DFT results

## V2Rh3Pt3 in P-6m2
DFT-r2SCAN results
plasma frequency: 3.63 eV
square root of the mean-square Fermi velocity: 2.89 ×10⁵ m/s
ρ_0 × λ: 11.7 ×10⁻¹⁶ Ω m²
min. plasma freq.: 3.52 eV
ω_p,max: 3.85 eV
ρλ along the most favorable axis: 9.91 ×10⁻¹⁶ Ω m²